DFT results

| crystal | symmetry | theory | remark | result |
|---|---|---|---|---|
| Co9TaHf2 | R-3m | GGA-PBEsol | - | unit-cell volume (hexagonal axes) 435.4 Å³; number of atoms in the cell 36 |
| AlNb | P4/nmm | OFR2 | - | unit cell volume (Z = 2) 68.02 Å³ |
| AlAuSr | P-6m2 | r²SCAN | - | unit cell volume 77.73 Å³; number of atoms in the cell 3 |
| α-sodium carbonate | - | GGA-PBEsol | - | unit cell volume (Z = 2) 147.0 Å³; volume per atom 12.25 Å³ |
| CuCo5S8 | F-43m | vdW-DF-C09 | - | volume of the unit cell (Z = 4) 807.0 Å³ |
| Sn2Sc6SiTe3 | C2/m | GGA-PBEsol | doubtful: it relaxed to a cell whose proportions differ from the given one's by over 8% | conventional cell volume (Z = 2) 571.8 Å³ |
| Ni2FeTa | P4/mmm | GGA-PBEsol | - | unit cell volume (4 atoms) 47.40 Å³; volume per atom 11.85 Å³ |
| LiSe | P-1 | HSE | - | volume of the conventional unit cell 84.02 Å³; number of atoms in the cell 4 |